Computed values

Li4SrBi2 (C2/m) was studied in DFT (PBEsol), where its unit cell volume equals 336.0 Å³, its number of formula units Z equals 2 and its volume per atom equals 24.00 Å³. Si2CGe (P3m1) was studied in PET-MAD-S 1.6 (machine-learned potential), where its unit-cell volume equals 121.2 Å³ and its number of atoms in the cell equals 8.